Simulation summary

formula; space group; method; remark; result
H6VO3F3; R3m; PBEsol; other calculations of this phase find no net moment; total magnetic moment per formula unit 2.00 μB
tetragonal In3Co2Ni; P4/mmm; PBEsol; another spin order may be lower; magnetic moment 1.19 μB per formula unit
stannite Cu2MnSnSe4; I-42m; N12; other calculations of this phase find no net moment; total magnetization per formula unit 4.65 μB
GdY3RuI5; P42/nnm; r2SCAN; -; magnetic moment 0.00 μB per formula unit
Nb2W3Mo4; I4/mmm; r2SCAN; -; total magnetic moment 0.00 μB per formula unit
rhombohedral Ni9GdMg2; R-3m; LDA (VWN); doubtful; magnetic moment per formula unit 6.84 μB
Ce4H(NH2)3N4; Cm; r2SCAN+rVV10; -; net moment 0.00 μB/formula unit
rhombohedral Ir2Te3; R-3c; r2SCAN; -; total spin moment per formula unit 0.00 μB